| Compound | Space group | Case | experiment | Theory | Remark | Result |
|---|---|---|---|---|---|---|
| SrGa3Al4 | P4/mmm, tetragonal | - | - | r2SCAN | - | average Sr Bader charge 1.36 e; average Ga Bader charge -1.75 e; average Al Bader charge 0.97 e |
| BaSr2SnN | P4/mmm, tetragonal | - | - | r²SCAN+rVV10 | - | V/N 29.7 Å³ per atom |
| CuMnTe4 | P2/m, monoclinic | - | - | r²SCAN+rVV10 | - | g(EF) 0.48 per eV per atom |
| C7H12ClNO3S | P-1 | - | - | r²SCAN+rVV10 | - | electron effective mass at 8° from the a axis 9.8 m_e; electron effective mass m* along a direction tilted 22° from the reciprocal axis b* 35 m_e |
| IrP2 (iridium diphosphide) | P2_1/c, monoclinic | - | optical gap 1.1 eV (300 K, direct) | r²SCAN+U+rVV10 | - | computed band-gap energy 0.77 eV |
| wurtz-kesterite copper zinc silicon sulfide | - | - | - | r²SCAN shifted to the HSE06 gap | - | direct absorption edge (α = 1 μm⁻¹) 3.15 eV; computed E_onset − Eg 0.09 eV; direct absorption edge (α = 10 μm⁻¹) 3.84 eV; α_dir(589 nm) 0.00 per μm; ideal solar cell efficiency η (thickness L = 0.5 μm, direct absorption) 3.1 % |
| platinum digermanide (010) (Pnnm)/scandium antimonide (100) (Fm-3m) | - | - | - | r²SCAN+rVV10 | - | W_sep 1.26 J m-2; shortest nearest-neighbor distance across the interface 2.81 angstrom; ΔΦ (PtGe2 relative to ScSb) 0.45 eV |
| BiMoO3 | P-1, triclinic | - | - | r²SCAN+rVV10 | - | density ρ 8.90 g/cm^3; E_compound − E_competing phases 162 meV/atom; cohesive energy of the solid 5.04 eV/atom |
| LaGaO2S | P4mm | - | - | r2SCAN | - | dNN(Ga–O) 2.03 angstrom; dNN(Ga–S) 2.25 angstrom; dNN(La–O) 2.41 angstrom |
| Cr2S2IBr | Pmm2, orthorhombic | 600 K | - | r²SCAN+rVV10 | - | frequency at which the normalised accumulated lattice thermal conductivity reaches 50% 71 cm^-1; frequency at which the normalised accumulated lattice thermal conductivity reaches 90% 205 cm^-1 |
| Ta7Nb2Pb2 (001) surface | I4/mmm, tetragonal | - | - | r2SCAN | - | surface energy γ 0.18 J m-2 |
| YSc2AlS6 | R3, rhombohedral | - | - | r²SCAN+SOC | - | SOC-induced split-off energy of the valence band 0.092 eV; valence-band spin-splitting energy 0.00 meV; valence-band spin-splitting strength αv 0.11 eV Å; spin splitting ΔCB 0.00 meV |
| Sc2MgZrN | P4/mmm | - | - | r2SCAN | - | Vzz at the Sc nucleus -5.91 ×10²¹ V/m²; ηQ(Sc) 0.38; Sc quadrupolar coupling constant CQ (absolute value) 31.4 MHz; max. NQR freq. (Sc) 6.64 MHz; Vzz at the Mg nucleus 0.15 ×10²¹ V/m²; ηQ(Mg) 0.00 |
| Ca2LaSi4 | Immm | - | - | r2SCAN | - | modulus of rigidity 50.4 GPa; E 121 GPa; Poisson's ratio 0.21; density ρ 3.47 g/cm^3; modulus of hydrostatic compression 68.4 GPa; universal anisotropy index (5G_V/GR + KV/KR − 6) 0.17 |
| F-43m AlAs(110) on I-42d ZnSnAs2(110), fit 4 | - | - | - | r²SCAN+rVV10 with HSE06 band edges | this method missed its lab check | VBO (AlAs relative to ZnSnAs2) -0.76 eV; CBO (AlAs relative to ZnSnAs2) 0.58 eV |
| Ca2AlTaO6 | C2/m, monoclinic | - | - | r2SCAN | - | Vzz at the Ca nucleus -2.17 ×10²¹ V/m²; ηQ(Ca) 0.42; Ca quadrupolar coupling constant CQ (absolute value) 2.14 MHz; max. NQR freq. (Ca) 0.450 MHz; Vzz at the Al nucleus -0.21 ×10²¹ V/m²; ηQ(Al) 0.69 |
| I4/mmm Ba4As2O(001) on P4/nmm NdOCl(001) | - | - | - | r²SCAN+rVV10 with HSE06 band edges | 4f levels left out | VBO (Ba4As2O relative to NdOCl) 4.43 eV; CBO (Ba4As2O relative to NdOCl) -0.38 eV |
| K2Mg[B6O7(OH)6]2·4H2O | P-1, triclinic | - | - | r2SCAN | - | Vzz at the K nucleus 0.95 ×10²¹ V/m²; ηQ(K) 0.52; K quadrupolar coupling constant CQ (absolute value) 1.38 MHz; max. NQR freq. (K) 0.722 MHz; Vzz at the Mg nucleus -0.72 ×10²¹ V/m²; ηQ(Mg) 0.25 |
| NbIrGa | P-6m2, hexagonal | - | - | r2SCAN | - | dNN(Ir–Ga) 2.50 angstrom; shortest Nb–Nb bond length 2.85 angstrom |
| YNb0.1Ta0.9O4 | C2/c, monoclinic | disordered solid solution | - | HSE06 | - | computed Eg (with SOC) 5.46 eV |
| CdAl4As4Se | R3m, rhombohedral | electron carriers | - | r²SCAN+SOC | - | maximum power factor divided by relaxation time at 300 K 9.3 ×10¹⁰ W/(m K² s); maximum power factor divided by relaxation time at 600 K 24 ×10¹⁰ W/(m K² s); maximum power factor divided by relaxation time at 900 K 41 ×10¹⁰ W/(m K² s) |
| La2RhZn | P2/m, monoclinic | - | - | r2SCAN | - | mean La Bader volume 23.5 Å3; mean Rh Bader volume 27.2 Å3; mean Zn Bader volume 26.2 Å3 |
| PuIBrF | R3m, rhombohedral | - | - | r²SCAN+rVV10 | - | energy above the ground-state hull 0.0 meV/atom; cohesive energy of the solid 4.42 eV/atom; density ρ 7.06 g/cm^3; formation energy E_f calculated with spin–orbit coupling (SOC) -2.512 eV/atom |
| titanium disilicide (021) (Cmcm)/strontium dialuminate (110) (C2/c) contact | - | - | - | r²SCAN+rVV10 with HSE06 band edges | this method failed a lab check: a barrier's change between two metals on one substrate | φBn 1.48 eV; φBp 4.11 eV |